r2SCAN meta-GGA run on monoclinic potassium sodium hydride K5NaH6 (space group C2/m) finished: formation energy from the elements = -0.27 eV atom⁻¹
r2SCAN meta-GGA run on tetragonal ordered In0.25Ga0.5Al0.25 (space group P4/mmm) finished: formation energy from the elements = 0.12 eV atom⁻¹
r2SCAN meta-GGA run on hexagonal magnesium iron germanide MgFe6Ge6 (space group P6/mmm) finished: formation energy from the elements = -0.06 eV atom⁻¹
r2SCAN meta-GGA run on tetragonal silver scandium telluride AgScTe2 (space group I-42d) finished: formation energy from the elements = -0.80 eV atom⁻¹
r2SCAN meta-GGA run on triclinic InGeTaS5 (space group P-1) finished: formation energy from the elements = -0.71 eV atom⁻¹
PET-OMAD-S (machine-learned potential) run on orthorhombic Cd2Be3S3Se2 (space group Imm2) finished: formation energy from the elements = -0.76 eV atom⁻¹
DFT (PBEsol) run on monoclinic ScYTl2Te3S (space group Pm) finished: formation energy from the elements = -1.08 eV atom⁻¹
r2SCAN meta-GGA run on triclinic RaCdAs2O7 (space group P-1) finished: formation energy from the elements = -1.85 eV atom⁻¹